When Ni3Sn in P63/mmc is calculated with r2SCAN, harmonic, the vibrational entropy at 298 K by r2SCAN is 125.2 J/(mol K), the highest phonon at Γ without the LO shift by r2SCAN is 270 cm⁻¹, the most imaginary phonon (negative, or 0 if there is none) by r2SCAN is 0 cm⁻¹, the lowest optical phonon at Γ (negative if imaginary) by r2SCAN is 102 cm⁻¹, the mean phonon frequency by r2SCAN is 175 cm⁻¹ and the zero-point energy by r2SCAN is 32.5 meV per atom. As measured, Ni3Sn (β') has a standard entropy of 131.4 J/(mol K) (298 K).
We ran r2SCAN, harmonic on Ti2Fe2Ir2ZnSi in P4mm, No. 99 and found that its vibrational entropy at 298 K by r2SCAN is 204.0 J/(mol K), its highest phonon at Γ without the LO shift by r2SCAN is 416 cm⁻¹, its most imaginary phonon (negative, or 0 if there is none) by r2SCAN is 0 cm⁻¹, its lowest optical phonon at Γ (negative if imaginary) by r2SCAN is 146 cm⁻¹, its mean phonon frequency by r2SCAN is 231 cm⁻¹ and its zero-point energy by r2SCAN is 42.9 meV per atom.